{"formula": "C14 ScFe2", "sg": "P6_3/mmc", "xc": "r²SCAN", "DOS at the Fermi level [per eV per atom]": 0.69}
{"formula": "Y5SbS4", "sg": "Immm", "xc": "r²SCAN", "DOS at the Fermi level [per eV per atom]": 0.43}
{"formula": "MgSn2", "sg": "R-3m", "xc": "r²SCAN", "DOS at the Fermi level [per eV per atom]": 0.30}
{"formula": "Ta2Fe5GaB2", "sg": "P4/mbm", "xc": "r²SCAN", "DOS at the Fermi level [per eV per atom]": 0.45}
{"formula": "Ba6RhPdAu", "sg": "P-31c", "xc": "r²SCAN", "DOS at the Fermi level [per eV per atom]": 0.60}
{"formula": "Y2MnPt3Si4", "sg": "P-4m2", "xc": "r²SCAN", "DOS at the Fermi level [per eV per atom]": 0.26}
{"formula": "YAg3Zn", "sg": "P2_1/m", "xc": "r²SCAN", "DOS at the Fermi level [per eV per atom]": 0.36}
{"formula": "Sc5Co4Rh", "sg": "P4/mmm", "xc": "r²SCAN", "DOS at the Fermi level [per eV per atom]": 0.28}
{"formula": "ordered In0.5Ga0.5", "sg": "P2_1/m", "xc": "r²SCAN", "DOS at the Fermi level [per eV per atom]": 0.35}
{"formula": "Cm", "sg": "Fm-3m", "xc": "r²SCAN", "DOS at the Fermi level [per eV per atom]": 1.09}
{"formula": "TaNiPd", "sg": "Cmcm", "xc": "r²SCAN", "DOS at the Fermi level [per eV per atom]": 0.61}
{"formula": "GaSn4", "sg": "C2/m", "xc": "r²SCAN", "DOS at the Fermi level [per eV per atom]": 0.48}
{"formula": "Ba2InGe3", "sg": "Cm", "xc": "r²SCAN", "DOS at the Fermi level [per eV per atom]": 0.43}
{"formula": "Ta2InC", "sg": "P6_3/mmc", "xc": "r²SCAN", "DOS at the Fermi level [per eV per atom]": 0.40}
{"formula": "Y2CoNiSi4", "sg": "Amm2", "xc": "r²SCAN", "DOS at the Fermi level [per eV per atom]": 0.39}
{"formula": "Y2Fe17C3", "sg": "R-3m", "xc": "r²SCAN", "DOS at the Fermi level [per eV per atom]": 0.52}